At the r2SCAN meta-GGA level, TiFe4Ga in F-43m shows a net magnetization of 1.20 μB per atom.

At the PET-OMat-S (machine-learned potential) level, CdHg3SSe2Te in Cm shows an enthalpy of formation of -0.26 eV/atom.

At the r2SCAN+D3(BJ) level, BaB2GeO6 in R-3 (+1.5% uniaxial strain along [0001]) (remark: without LO-TO splitting) shows a highest Γ-point phonon frequency of 1245 cm⁻¹.

According to r2SCAN meta-GGA, NiVSe4 in P2/m has an average on-site plus induced spin moment μs per V of 1.37 μ_B.

At the DFT-LDA level, CaPbTeBr2 in P2/m shows a reciprocal of the direction-averaged inverse hole effective mass of 0.750 mₑ.

At the HSE06 hybrid DFT level, a LiAlSi(110) slab in F-43m (LiAlSi-terminated, with LiAlSi beneath, from the bulk band edges) shows a surface electron affinity χ of 3.47 eV.

At the r2SCAN meta-GGA level, BaTmPuO6 in P-31c (remark: 4f levels left out) shows a computed smallest direct gap of 2.06 eV and a computed band gap with SOC of 1.60 eV.

At the r2SCAN+rVV10 level, RaGdCuSe3 in Cmcm shows a number of 5d electrons per gadolinium atom in filled states of 1.9, a number of 4f electrons per gadolinium atom in filled states of 7.1, an occupied Gd 4f band center relative to the valence band maximum of -4.89 eV, a number of 3d electrons per copper atom in filled states of 9.8, an occupied Cu 3d band center relative to the valence band maximum of -1.73 eV and a number of 4p electrons per selenium atom in filled states of 5.0.

At the r2SCAN with HSE06 band edges level, a N atom occupying an O lattice site (N_O) in Mg3ZnO4 in P-43m (in the growth that favours it most) shows a defect formation energy at the valence band maximum (q = +2) of 1.67 eV, a defect formation energy at the valence band maximum (q = 0) of 3.29 eV and a defect formation energy at the valence band maximum (q = -1) of 6.16 eV.

At the r2SCAN+rVV10 level, Sr4Au2Bi5 in P2/m shows a plasma frequency of 4.37 eV, an rms electron group velocity at EF of 7.53 ×10⁵ m/s, a λ × ρ0 of 21.1 ×10⁻¹⁶ Ω m², a lowest plasma frequency ωp of 2.65 eV, a max. plasma freq. of 6.42 eV and a product of resistivity and electron mean free path along the most favourable axis of 10.9 ×10⁻¹⁶ Ω m².

According to r2SCAN meta-GGA, Pt2CuSi4 in R-3m has a resistivity–mean free path product along the worst axis of 20.5 ×10⁻¹⁶ Ω m².

According to r2SCAN meta-GGA, PbGe4C in P3m1 has a density of electronic states g(E) within roughly 0.2 eV on either side of the Fermi level of 0.236 states/eV per atom.

According to r2SCAN meta-GGA, the (100) surface of Sr2Ca7N6 in Cm (remark: may be polar) has a surface energy σ of 0.72 J m-2.

At the r2SCAN+rVV10 level, La6OsI10 in P-1 shows an elastic stiffness constant C44 of 10.1 GPa, an elastic stiffness constant C55 of 9.2 GPa, an elastic stiffness constant C66 of 8.5 GPa, an elastic stiffness constant C14 of 1.6 GPa, an elastic stiffness constant C15 of 1.7 GPa and an elastic stiffness constant C16 of -1.2 GPa.

At the r2SCAN+rVV10 level, R-3m KDyS2(10-14) on I-42d CuInSe2(110) shows a work of separation of 0.567 J m-2, a shortest interatomic distance across the interface of 2.30 Å and an interfacial dipole energy of -1.39 eV.

According to rVV10, YCdNS in R-3m has a lowest optical phonon frequency at Γ (imaginary shown as negative) of 43.12 cm⁻¹.

At the HSE06 hybrid DFT level, Ag3Bi3TiS8 in R-3m shows a computed E_gap of 1.24 eV.

According to GGA-PBEsol, Co2Fe in C2/c has an average distance from the Co site to its 12 nearest neighbors of 2.473 Å.

According to r2SCAN+U, Y2MgMnO6 in P2_1/c has an avg. on-site spring constant k of Y of 222 N/m, an avg. on-site spring constant k of Mg of 199 N/m, an avg. on-site spring constant k of Mn of 485 N/m and an avg. on-site spring constant k of O of 204 N/m.

According to r2SCAN meta-GGA, TiFe22B6 in Fm-3m has an average QTAIM charge of Ti of 1.35 e, an average QTAIM charge of Fe of 0.20 e and an average QTAIM charge of B of -0.94 e.

According to r2SCAN and r2SCAN+rVV10, BaSrMgSbP in Cmc21 (remark: signs depend on the cell's orientation) has a lattice-mediated part of the Pockels coefficient r33 of 2.66 pm/V, a lattice-mediated part of the Pockels coefficient r42 of -1.00 pm/V, a lattice-mediated part of the Pockels coefficient r13 of -0.59 pm/V, a lattice-mediated part of the Pockels coefficient r51 of -0.35 pm/V and a lattice-mediated part of the Pockels coefficient r23 of 0.37 pm/V.

At the r2SCAN meta-GGA level, Mo12NiAl3 in Pmmm shows an interband ε2 at 0.5 eV of 101, an interband ε2 at 0.75 eV of 83, an interband ε2 at 1 eV of 70, an interband ε2 at 1.25 eV of 53, an interband ε2 at 1.5 eV of 42 and an interband ε2 at 2 eV of 33.

At the r2SCAN + SOC level, electrons in Ca4Sb2S in I-42d (remark: The undoped crystal's own electrons and holes change the coefficient by 10 μV/K or more up to 10¹⁸ per cm³ at 900 K, and the second set's often at heavier doping and lower temperature too. Those values hang on the gap, and on giving electrons and holes the same relaxation time. r2SCAN usually makes a gap too narrow. HSE06 gives these bands a gap of 1.60 eV) shows a thermoelectric power (TEP) at 300 K with doping of 1e+18 per cubic centimetre of -575 μV K⁻¹, a thermoelectric power (TEP) at 300 K with doping of 1e+19 per cubic centimetre of -380 μV K⁻¹, a thermoelectric power (TEP) at 300 K with doping of 1e+20 per cubic centimetre of -212 μV K⁻¹ and a thermoelectric power (TEP) at 300 K with doping of 1e+21 per cubic centimetre of -110 μV K⁻¹.

At the r2SCAN with HSE06 band edges level, B on Zn's site in wurtzite ZnO in P63mc (remark: further charges may be stable) shows an Ec − ε(+1/0) of 0.03 eV.